Formula	Space group	Case	Theory	Remark	Result
RuRh4In5	P4/mmm, #123	-	r²SCAN	-	elastic constant (C11) 233 GPa; elastic constant (C12) 154 GPa; elastic constant (C13) 134 GPa; elastic constant (C33) 254 GPa; elastic constant (C44) 90.1 GPa; elastic constant (C66) 93.2 GPa
In4Sn3O12	P1, #1	at 300 K	r²SCAN	-	lattice thermal conductivity (a) 3.3 W/(m K); lattice thermal conductivity (b) 3.2 W/(m K); lattice thermal conductivity (c) 3.3 W/(m K)
CrFeIr2	Pmmm, #47	+2% biaxial strain in the (001) plane	r²SCAN	doubtful	volume 14.0 Å³ per atom
C17H13F5N2O2	P-1, #2	-	r²SCAN+rVV10	-	electrons per atom (filled shells, C 2p) 2.6; band centre from the valence band top (filled shells, C 2p) -5.20 eV; electrons per atom (filled shells, H 1s) 0.7; band centre from the valence band top (filled shells, H 1s) -5.65 eV; electrons per atom (filled shells, O 2p) 4.7; band centre from the valence band top (filled shells, O 2p) -3.19 eV
Ta7Mo	Pmmm, #47	-	r²SCAN	-	unscreened plasma energy of free electrons 6.63 eV; least unscreened plasma energy over polarisations 5.44 eV; lowest plasmon 22.45 eV; plasmonic quality −ε1/ε2 at 633 nm 0.20; sunlight absorbed by an opaque piece 33 %; daylight through a 10 nm film 33 %
Ti3Ru	Immm, #71	-1% biaxial strain in the (001) plane	GGA-PBEsol	without LO-TO splitting	highest zone-center phonon 300 cm⁻¹
AlAsS4	I222, #23	-	r²SCAN+rVV10	-	field gradient Vzz (Al) -1.10 ×10²¹ V/m²; field gradient's asymmetry (Al) 0.42; quadrupole coupling size (Al) 3.89 MHz; highest NQR line (Al) 1.13 MHz; field gradient Vzz (As) -0.44 ×10²¹ V/m²; field gradient's asymmetry (As) 0.03
amorphous Si–Ca–Al–O–N (30.4 at.% Si, 7.2 at.% Ca, 4.6 at.% Al, 23.7 at.% O and 34.1 at.% N)	-	-	r²SCAN+rVV10	a learned potential made the glass; this method failed its lab check; its conductivities tend to be low	Allen-Feldman thermal conductivity at 300 K 1.09 W/(m K); thermal diffusivity at 300 K 0.523 mm²/s
Pt3Se4Te2	P3m1, #156	-	r²SCAN+D3(BJ)	-	density of states within about 0.2 eV of the Fermi level 0.282 states/eV per atom
Yb2Al2O5	Pnma	-	r²SCAN	-	formation energy -3.22 eV per atom
SrPtGe2	Immm, #71	-	r²SCAN	-	volume 21.1 Å³ per atom
Cd5HgS5Se	Cm, #8	-	Stillinger-Weber (force field)	without LO-TO splitting	highest zone-center phonon 375 cm⁻¹
NiRu3Rh2	P-1, #2	-	r²SCAN	-	formation energy 0.06 eV per atom
AgCuCdSiSe4	I-4, #82	Al_{Si}, in the growth that favours it most	r²SCAN with HSE06 band edges	-	formation energy with Fermi level in mid gap 0.37 eV
Ti5Si3C	P6_3/mcm, #193	-	r²SCAN	-	unscreened plasma energy of free electrons 3.10 eV; least unscreened plasma energy over polarisations 2.58 eV; lowest plasmon 18.16 eV; sunlight absorbed by an opaque piece 47 %; daylight through a 10 nm film 21 %; width of hyperbolic range 0.00 eV
Mg2SnGeN4	Pmn21	-	r²SCAN	-	mean Bader charge (Mg) 1.70 e; mean Bader charge (Sn) 1.99 e; mean Bader charge (Ge) 2.05 e; mean Bader charge (N) -1.86 e
LuMnSn2	C2/m, #12	-	r²SCAN	-	density 8.04 g/cm³; energy above competing phases 188 meV/atom; cohesive energy 3.74 eV/atom; states at Fermi level 0.35 per eV per atom
Mg5TeSe4	I-4m2	-	r²SCAN+rVV10	-	percent change of axes for 1 percent of volume (a) 0.32; percent change of axes for 1 percent of volume (c) 0.36
Dy6Ni2Ga	Immm, #71	-	r²SCAN	-	interband ε2 (0.5 eV) 61; interband ε2 (0.75 eV) 48; interband ε2 (1 eV) 39; interband ε2 (1.25 eV) 32; interband ε2 (1.5 eV) 27; interband ε2 (2 eV) 20
P2SSe2	R-3m, #166	-	MACE-MPA-0+D3(BJ) (machine-learned potential)	-	elastic constant C11 57.27 GPa; elastic constant C12 17.16 GPa; elastic constant C13 12.51 GPa; elastic constant C33 42.16 GPa; elastic constant C44 -0.78 GPa
huntite-type YAl3(BO3)4	-	B_{Al}, in the growth that favours it most	r²SCAN with HSE06 band edges	further charges may be stable	formation energy with Fermi level in mid gap 2.68 eV
InGa5P3As3	P3m1, #156	Zn_{In}, 1 in 4	r²SCAN	doubtful	net spin moment of the cell 0.556 μB; largest spin moment on one atom 0.062 μB
V6ReOs	P4/mmm	-	r²SCAN	-	electrons per atom (filled shells, V 3d) 4.0; band centre from the Fermi level (filled shells, V 3d) -1.66 eV; electrons per atom (filled shells, Re 5d) 6.0; band centre from the Fermi level (filled shells, Re 5d) -2.77 eV; electrons per atom (filled shells, Os 5d) 6.9; band centre from the Fermi level (filled shells, Os 5d) -3.31 eV
Mg2MnHgTe4	P3m1, #156	-	HSE	not the ground state	largest spin moment on one atom 4.680 μB